Q: What does HSE06 give for Ag₃PTe₄ [Pmn2₁, no. 31]?
A: The unit-cell volume is 491.4 Å³ and the number of atoms in the cell is 16.

Q: What does PBE give for Ag₃As [P6₃/mmc, no. 194]?
A: The conventional cell volume (Z = 2) is 157.3 Å³.

Task: estimate the r²SCAN result for C₄N₄NiSr [C2/m, no. 12].
Answer: volume of the conventional unit cell 354.6 Å³, number of atoms in the cell 20 and volume per atom 17.73 Å³

Q: What does r2SCAN+rVV10 give for CuLaSTe [P2₁/c, no. 14]?
A: The volume of the conventional unit cell (16 atoms) is 373.6 Å³.

Task: estimate the PBEsol result for Al₂FeV [I4/mmm, no. 139].
Answer: unit cell volume 106.4 Å³ and number of formula units Z 2

Q: What does r²SCAN give for AgBa₃FO₆W [P2₁, no. 4]?
A: The volume of the unit cell (Z = 2) is 396.5 Å³.

Task: estimate the r²SCAN result for Fe47GaGe16 [I4/mmm].
Answer: unit-cell volume 1583 Å³, number of formula units Z 2 and volume per atom 12.37 Å³

Task: estimate the r2SCAN+rVV10 result for Pt₂S₆Sb [C2/m, no. 12].
Answer: unit cell volume (18 atoms) 373.5 Å³

Task: estimate the r²SCAN result for HfMg₃Mn₂N₆ [C2/m, no. 12] (remark: not the ground state).
Answer: unit cell volume (24 atoms) 235.1 Å³

Q: What does r²SCAN give for Mg₅O₃ [Immm, no. 71]?
A: The cell volume (16 atoms) is 196.2 Å³.

Task: estimate the vdW-DF3-opt2 result for Au2Ga2Te3Se [C2].
Answer: cell volume V 464.4 Å³ and number of formula units Z 2

Q: What does r2SCAN+rVV10 give for Al₂O₈PTa [I4̄, no. 82]?
A: The volume of the unit cell (Z = 4) is 894.2 Å³.

Q: What does MACE-MPA-0 (machine-learned potential) give for Cr₅Te₈ [P3̄m1, no. 164]?
A: The unit cell volume (13 atoms) is 337.2 Å³.

Task: estimate the PBEsol result for scheelite-type INaO₄ [I4₁/a, no. 88].
Answer: cell volume (24 atoms) 336.2 Å³

Task: estimate the MACE-MPA-0 (machine-learned potential) result for fluorite-type O₂Si.
Answer: conventional cell volume (12 atoms) 95.46 Å³ and volume per atom 7.955 Å³

Task: estimate the r2SCAN+rVV10 result for AlBrTe [Pnnm, no. 58].
Answer: volume of the conventional unit cell (Z = 4) 381.0 Å³ and volume per atom 31.75 Å³